Calculated properties

With r2SCAN, we obtain for MgScInS4 (Imma) a heat capacity Cv at 50 K of 34.3 J/(mol K), a heat capacity Cv at 100 K of 86.8 J/(mol K), a heat capacity Cv at 200 K of 140.7 J/(mol K), a heat capacity Cv at 298 K of 157.5 J/(mol K), a heat capacity Cv at 600 K of 170.1 J/(mol K) and a heat capacity Cv at 1000 K of 172.9 J/(mol K).
With r2SCAN+U, we obtain for ZnAlVO4 (Imma) a heat capacity Cv at 50 K of 9.8 J/(mol K), a heat capacity Cv at 100 K of 37.1 J/(mol K), a heat capacity Cv at 200 K of 92.4 J/(mol K), a heat capacity Cv at 298 K of 125.3 J/(mol K), a heat capacity Cv at 600 K of 159.6 J/(mol K) and a heat capacity Cv at 1000 K of 168.7 J/(mol K).
Calculations on YAlTiO5 (Pbam) with r2SCAN yield a heat capacity Cv at 50 K of 11.2 J/(mol K), a heat capacity Cv at 100 K of 44.0 J/(mol K), a heat capacity Cv at 200 K of 106.4 J/(mol K), a heat capacity Cv at 298 K of 142.4 J/(mol K), a heat capacity Cv at 600 K of 181.6 J/(mol K) and a heat capacity Cv at 1000 K of 192.8 J/(mol K).
With r2SCAN, we obtain for SnP2N4 (Cmm2) a heat capacity Cv at 50 K of 15.4 J/(mol K), a heat capacity Cv at 100 K of 37.8 J/(mol K), a heat capacity Cv at 200 K of 74.9 J/(mol K), a heat capacity Cv at 298 K of 102.9 J/(mol K), a heat capacity Cv at 600 K of 146.3 J/(mol K) and a heat capacity Cv at 1000 K of 163.1 J/(mol K).
With r2SCAN+U, we obtain for SrCaVF6 (P-31c) a heat capacity Cv at 50 K of 43.2 J/(mol K), a heat capacity Cv at 100 K of 101.7 J/(mol K), a heat capacity Cv at 200 K of 170.1 J/(mol K), a heat capacity Cv at 298 K of 196.2 J/(mol K), a heat capacity Cv at 600 K of 216.9 J/(mol K) and a heat capacity Cv at 1000 K of 221.4 J/(mol K).
Calculations on BaCa2RhO5 (Immm) with r2SCAN yield a heat capacity Cv at 50 K of 29.7 J/(mol K), a heat capacity Cv at 100 K of 84.6 J/(mol K), a heat capacity Cv at 200 K of 154.8 J/(mol K), a heat capacity Cv at 298 K of 185.4 J/(mol K), a heat capacity Cv at 600 K of 212.4 J/(mol K) and a heat capacity Cv at 1000 K of 220.5 J/(mol K).
Calculations on B1 zirconium(IV) carbide (ZrC) with r2SCAN yield a heat capacity Cv at 50 K of 3.0 J/(mol K), a heat capacity Cv at 100 K of 13.2 J/(mol K), a heat capacity Cv at 200 K of 29.0 J/(mol K), a heat capacity Cv at 298 K of 37.6 J/(mol K), a heat capacity Cv at 600 K of 46.2 J/(mol K) and a heat capacity Cv at 1000 K of 48.4 J/(mol K). When it is measured, the heat capacity is 37.9 J/(mol K) (298 K).
Calculations on half-Heusler MgNiSb (F-43m) with r2SCAN yield a heat capacity Cv at 50 K of 18.0 J/(mol K), a heat capacity Cv at 100 K of 45.0 J/(mol K), a heat capacity Cv at 200 K of 64.8 J/(mol K), a heat capacity Cv at 298 K of 69.9 J/(mol K), a heat capacity Cv at 600 K of 73.5 J/(mol K) and a heat capacity Cv at 1000 K of 74.4 J/(mol K).
With r2SCAN, we obtain for L11 PtCu (R-3m) a heat capacity Cv at 50 K of 17.2 J/(mol K), a heat capacity Cv at 100 K of 35.4 J/(mol K), a heat capacity Cv at 200 K of 45.4 J/(mol K), a heat capacity Cv at 298 K of 47.8 J/(mol K), a heat capacity Cv at 600 K of 49.4 J/(mol K) and a heat capacity Cv at 1000 K of 49.6 J/(mol K).
Calculations on PrCo(CN)6 (P63/mmc) with r2SCAN yield a heat capacity Cv at 50 K of 60 J/(mol K), a heat capacity Cv at 100 K of 120 J/(mol K), a heat capacity Cv at 200 K of 199 J/(mol K), a heat capacity Cv at 298 K of 241 J/(mol K), a heat capacity Cv at 600 K of 288 J/(mol K) and a heat capacity Cv at 1000 K of 315 J/(mol K).
Calculations on BaSr3O4 (Pm-3m) with r2SCAN yield a heat capacity Cv at 50 K of 48.0 J/(mol K), a heat capacity Cv at 100 K of 112.0 J/(mol K), a heat capacity Cv at 200 K of 165.6 J/(mol K), a heat capacity Cv at 298 K of 182.4 J/(mol K), a heat capacity Cv at 600 K of 195.2 J/(mol K) and a heat capacity Cv at 1000 K of 197.6 J/(mol K).
Calculations on EuFe2P2 (I4/mmm) with r2SCAN yield a heat capacity Cv at 50 K of 29.5 J/(mol K), a heat capacity Cv at 100 K of 64.0 J/(mol K), a heat capacity Cv at 200 K of 99.5 J/(mol K), a heat capacity Cv at 298 K of 112.0 J/(mol K), a heat capacity Cv at 600 K of 121.5 J/(mol K) and a heat capacity Cv at 1000 K of 123.5 J/(mol K).
With r2SCAN, we obtain for BaAg(CO3)2 (C2/c) a heat capacity Cv at 50 K of 48 J/(mol K), a heat capacity Cv at 100 K of 97 J/(mol K), a heat capacity Cv at 200 K of 140 J/(mol K), a heat capacity Cv at 298 K of 165 J/(mol K), a heat capacity Cv at 600 K of 210 J/(mol K) and a heat capacity Cv at 1000 K of 232 J/(mol K).
With r2SCAN, we obtain for SrCu2GeSe4 (Ama2) a heat capacity Cv at 50 K of 80.0 J/(mol K), a heat capacity Cv at 100 K of 143.2 J/(mol K), a heat capacity Cv at 200 K of 181.6 J/(mol K), a heat capacity Cv at 298 K of 191.2 J/(mol K), a heat capacity Cv at 600 K of 197.6 J/(mol K) and a heat capacity Cv at 1000 K of 198.4 J/(mol K).
With r2SCAN, we obtain for Na2Zn(SeO4)2·2H2O (P-1) a heat capacity Cv at 50 K of 65 J/(mol K), a heat capacity Cv at 100 K of 148 J/(mol K), a heat capacity Cv at 200 K of 249 J/(mol K), a heat capacity Cv at 298 K of 308 J/(mol K), a heat capacity Cv at 600 K of 388 J/(mol K) and a heat capacity Cv at 1000 K of 424 J/(mol K).
Calculations on C4H8ClLiO2 (P212121) with r2SCAN+rVV10 yield a heat capacity Cv at 50 K of 38 J/(mol K), a heat capacity Cv at 100 K of 70 J/(mol K), a heat capacity Cv at 200 K of 112 J/(mol K), a heat capacity Cv at 298 K of 147 J/(mol K), a heat capacity Cv at 600 K of 240 J/(mol K) and a heat capacity Cv at 1000 K of 306 J/(mol K).
Calculations on CaIr2Ge2 (I4/mmm) with r2SCAN yield a heat capacity Cv at 50 K of 34.5 J/(mol K), a heat capacity Cv at 100 K of 78.0 J/(mol K), a heat capacity Cv at 200 K of 109.0 J/(mol K), a heat capacity Cv at 298 K of 117.0 J/(mol K), a heat capacity Cv at 600 K of 123.0 J/(mol K) and a heat capacity Cv at 1000 K of 124.0 J/(mol K).
With r2SCAN, we obtain for Ba2MgO3 (C2/c) a heat capacity Cv at 50 K of 34.8 J/(mol K), a heat capacity Cv at 100 K of 71.4 J/(mol K), a heat capacity Cv at 200 K of 111.0 J/(mol K), a heat capacity Cv at 298 K of 128.4 J/(mol K), a heat capacity Cv at 600 K of 143.4 J/(mol K) and a heat capacity Cv at 1000 K of 147.6 J/(mol K).
Calculations on ZnBeSe2 (Pmn21) with r2SCAN yield a heat capacity Cv at 50 K of 23.2 J/(mol K), a heat capacity Cv at 100 K of 51.2 J/(mol K), a heat capacity Cv at 200 K of 77.6 J/(mol K), a heat capacity Cv at 298 K of 88.0 J/(mol K), a heat capacity Cv at 600 K of 96.4 J/(mol K) and a heat capacity Cv at 1000 K of 98.4 J/(mol K).
Calculations on Sr2MnGaTe5 (Cmc21) with r2SCAN+rVV10 yield a heat capacity Cv at 50 K of 117.0 J/(mol K), a heat capacity Cv at 100 K of 180.9 J/(mol K), a heat capacity Cv at 200 K of 211.5 J/(mol K), a heat capacity Cv at 298 K of 218.7 J/(mol K), a heat capacity Cv at 600 K of 223.2 J/(mol K) and a heat capacity Cv at 1000 K of 224.1 J/(mol K).
Calculations on TmCuSi (P63/mmc) with r2SCAN yield a heat capacity Cv at 50 K of 23.4 J/(mol K), a heat capacity Cv at 100 K of 46.2 J/(mol K), a heat capacity Cv at 200 K of 63.9 J/(mol K), a heat capacity Cv at 298 K of 69.3 J/(mol K), a heat capacity Cv at 600 K of 73.5 J/(mol K) and a heat capacity Cv at 1000 K of 74.4 J/(mol K).
Calculations on Al5O6(BO3) (Cmc21) with r2SCAN yield a heat capacity Cv at 50 K of 12 J/(mol K), a heat capacity Cv at 100 K of 58 J/(mol K), a heat capacity Cv at 200 K of 158 J/(mol K), a heat capacity Cv at 298 K of 226 J/(mol K), a heat capacity Cv at 600 K of 320 J/(mol K) and a heat capacity Cv at 1000 K of 352 J/(mol K).
Calculations on Y2O(CN2)2 (C2/c) with r2SCAN yield a heat capacity Cv at 50 K of 18.9 J/(mol K), a heat capacity Cv at 100 K of 63.0 J/(mol K), a heat capacity Cv at 200 K of 122.4 J/(mol K), a heat capacity Cv at 298 K of 151.2 J/(mol K), a heat capacity Cv at 600 K of 189.0 J/(mol K) and a heat capacity Cv at 1000 K of 207.0 J/(mol K).
With r2SCAN, we obtain for CuAuF4 (P-1) a heat capacity Cv at 50 K of 37.8 J/(mol K), a heat capacity Cv at 100 K of 73.8 J/(mol K), a heat capacity Cv at 200 K of 114.6 J/(mol K), a heat capacity Cv at 298 K of 130.8 J/(mol K), a heat capacity Cv at 600 K of 144.6 J/(mol K) and a heat capacity Cv at 1000 K of 147.6 J/(mol K).